Formula, Space group, Functional, Result
ZrTe2 (zirconium(IV) telluride), #164, PBE+D3(BJ), unit cell volume (3 atoms) 85.08 Å³
BeMgSn2Sb4, #121, PET-OMat-S+D3(BJ) (machine-learned potential), unit cell volume (16 atoms) 490.4 Å³
HgBeSe2, #122, r2SCAN+rVV10, unit cell volume (Z = 4) 352.6 Å³
wurtzite MgSe, P63mc, rSCAN, unit cell volume (Z = 2) 105.1 Å³; volume per atom 26.27 Å³
ZnGa3N4, #215, GGA-PBEsol, unit cell volume 91.59 Å³; number of formula units Z 1; volume per atom 11.45 Å³
La2Ru4ZnGe3, #115, HSE, unit cell volume 184.3 Å³; number of atoms in the cell 10
Fe2CuAl3, P4/mmm, GGA-PBEsol, unit cell volume 71.22 Å³; number of atoms in the cell 6; volume per atom 11.87 Å³
TlAlF6, #148, vdW-DF-cx, "unit cell volume (hexagonal axes, Z = 3) 300.6 Å³; volume per atom 12.52 Å³"
NbW2, #69, SevenNet-0 (machine-learned potential), unit cell volume 202.1 Å³; number of atoms in the cell 12
NbPd3, Fmmm, MACE-MPA-0 (machine-learned potential), unit cell volume (Z = 4) 251.2 Å³
NbP2 (niobium diphosphide), #71, r2SCAN+rVV10, unit cell volume 194.4 Å³; number of atoms in the cell 12; volume per atom 16.20 Å³
Ti4C3O, #65, HSE, unit cell volume (16 atoms) 157.7 Å³
KNaZnCdSbAs, P3m1, GGA-PBEsol, unit cell volume (6 atoms) 161.6 Å³; volume per atom 26.94 Å³
Na2Cd2F4BrCl, I4mm, r2SCAN+D4, unit cell volume 392.5 Å³; number of atoms in the cell 20
V2Co, I4/mcm, r²SCAN, unit cell volume 149.0 Å³; number of formula units Z 4
Zn2SSe, #160, PW91, unit cell volume (hexagonal axes) 260.6 Å³; number of formula units Z 3
Sr2ZrTiO6, P4mm, CHGNet 0.3.0 (machine-learned potential), unit cell volume 136.6 Å³; number of formula units Z 1
InTaO3, #221, r²SCAN, unit cell volume 65.75 Å³; number of formula units Z 1
Ba3Zn4, Cmcm, r²SCAN, unit cell volume 866.0 Å³; number of formula units Z 4
PNO, #9, r²SCAN, unit cell volume 150.1 Å³; number of atoms in the cell 12
Ba6InGaO10, #121, HSE, unit cell volume 637.1 Å³; number of formula units Z 2; volume per atom 17.70 Å³
Li6TiSi, Pmn21, r²SCAN, unit cell volume 1570 Å³; number of atoms in the cell 80
rhombohedral BiAlO3, -, r²SCAN, "unit cell volume (hexagonal axes, 30 atoms) 333.9 Å³"
ThCr2Si2-type BaPd2As2, -, GGA-PBEsol, unit cell volume 205.4 Å³; number of formula units Z 2; volume per atom 20.54 Å³